## Hf6IrGa2 (space group I4/mcm, tetragonal)
r2SCAN meta-GGA results
ρ_calc: 13.29 g/cm3
energy relative to competing phases: 52 meV/atom
crystal binding energy relative to isolated atoms: 6.19 eV per atom
electronic density of states at the Fermi level N(E_F): 0.66 per eV per atom